{"formula": "Na₃FeSiO₇C", "sg": "P2₁/m", "xc": "r2SCAN+U", "a-axis electron effective mass [m₀]": 7.5}
{"formula": "Tl2SrUS4", "sg": "P2/m", "xc": "r2SCAN+rVV10", "theoretical lowest direct bandgap [eV]": 0.74, "theoretical Eg^SOC [eV]": 0.33}